Simulation summary

Crystal & Symmetry & Functional & Film's extinction coefficient k at 365 nm & Film's refractive index n at 365 nm \\
\hline
Er4BSe3 & Cmmm, no. 65 & r2SCAN, with independent particles & 0.90 & 2.57 \\
Sc3SbSe2 & C2/c & r2SCAN, with independent particles & 1.62 & 2.51 \\
praseodymium rhodium phosphide (PrRh2P) & Cmcm, no. 63 & r2SCAN, with independent particles & 2.53 & 2.43 \\
Hf2NS & P63/mmc, no. 194 & r2SCAN, with independent particles & 2.59 & 1.87 \\
B6As & R-3m & r2SCAN+rVV10 with the gap of HSE06, with independent particles & 0.00 & 2.99 \\
TaNb2VIr4Ge4 & I-42m & r2SCAN with the gap of HSE06, with independent particles & 2.56 & 3.91 \\
Ti2FeRu2Rh3B2 & Pbam, no. 55 & r2SCAN, with independent particles & 3.62 & 2.95 \\
Ni2PtGa & P4/mmm & r2SCAN, with independent particles & 2.64 & 1.87 \\
rubidium hexaboride & Pm-3m, no. 221 & r2SCAN, with independent particles & 0.74 & 2.18 \\
Y4Cu2AuSb8 & I-42m & r2SCAN+rVV10, with independent particles & 2.89 & 2.44 \\
molybdenum osmium nitride (Mo2Os2N) & P63/mmc, no. 194 & r2SCAN, with independent particles & 3.81 & 4.19 \\